DFT results

r2SCAN predicts that Sn3GaInMg3Sb8 [P-4] has a bulk modulus K of 42 GPa.
r2SCAN gives Mn3MoSc2 [C2/m] a bulk modulus K of 76 GPa.
r2SCAN gives Rh3CeB [Pm-3m] an average Bader charge of Ce of 1.55 e, an average Bader charge of Rh of -0.49 e and an average Bader charge of B of -0.08 e.
r2SCAN+rVV10 gives C8H5CuN7O2 [P-1] a bulk modulus K of 21 GPa.
r2SCAN gives Al3Zn2Ag2 [C2/m] an abs. cross section per particle volume (small sphere in water, 400–700 nm) of 7.1 μm²/μm³ and an abs. cross section per particle volume (small sphere in water, 700–1350 nm) of 2.5 μm²/μm³.
r2SCAN+rVV10 predicts that cubic Li2S (111) on an orthorhombic Ag2BaSnS4 (010) substrate has an interfacial work of separation of 0.289 J m⁻², a shortest nearest-neighbour distance across the interface of 2.41 Å and an interface dipole potential of -0.399 eV.
PBEsol predicts that KSbSe2 [R-3m] has an electron effective mass of 0.17 m_0.
PBEsol gives Rb2AuF [R-3m] a directionally averaged hole effective mass (harmonic mean) of 1.909 m_0, a Voigt–Reuss–Hill shear modulus of 7.71 GPa, a polycrystalline Young's modulus (Hill) of 20.26 GPa, an elastic tensor component C11 of 24.17 GPa and an elastic tensor component C12 of 11.71 GPa.
r2SCAN gives SmOBr [P4/nmm] an optical dielectric constant calculated with r2SCAN of 3.93.
r2SCAN+rVV10 gives HgAlTe2 [I4/mcm] a volume of 29.7 A^3/atom.
r2SCAN with HSE06 band edges predicts that lithium incorporated on the strontium sublattice (LiSr) in Ga2SrSi2O8 [P21/c] (in the growth that favours it most) (remark: further charges may be stable) has a formation energy (charge +1, Fermi level at VBM) of 3.35 eV, a formation energy (charge 0, Fermi level at VBM) of 2.63 eV and a formation energy (charge -1, Fermi level at VBM) of 4.37 eV.
r2SCAN predicts that InGaY2N4 [R3m] (+2.4% uniaxial strain along [11-20]) has a lattice constant c of 34.72 Å, a density of 5.438 g/cc, a mean NN distance of 2.114 Å, a minimum first-shell coordination distance d_min of Ga of 1.925 Å, a maximum first-shell Ga–neighbour separation r_max of 2.161 Å and a strain averaged over the two transverse directions of -0.809 %.
r2SCAN+rVV10 predicts that amorphous In0.36Zn0.36Sn0.28O1.46 (remark: a learned potential made the glass; this method failed its lab check; its conductivities tend to be low) has a thermal conductivity (Allen-Feldman, 100 K) of 0.444 W/mK, a thermal conductivity (Allen-Feldman, 150 K) of 0.579 W/mK, a thermal conductivity (Allen-Feldman, 200 K) of 0.671 W/mK, a thermal conductivity (Allen-Feldman, 250 K) of 0.734 W/mK, a thermal conductivity (Allen-Feldman, 400 K) of 0.830 W/mK and a thermal conductivity (Allen-Feldman, 500 K) of 0.858 W/mK.
r2SCAN+U gives SrCu3Sn4O12 [Im-3] a G-modulus of 99 GPa and a Young's modulus of elasticity of 254 GPa.
r2SCAN+rVV10 gives SnIn3O6 [C2] (no spin) a ΔHf of -1.79 eV atom⁻¹.
PET-OMAD-S (machine-learned potential) predicts that Zn5Hf4Ca [P4/mmm] has a lowest optical phonon frequency at Γ (imaginary shown as negative) of 44.90 cm-1.